Crystal, Space group, Functional, Result
Mg3CdAsSe2I, P1, PBEsol, unit-cell volume (Z = 1) 230.9 Å³
RuGe2, I4/mcm, r2SCAN-L, unit-cell volume 189.4 Å³; number of atoms in the cell 12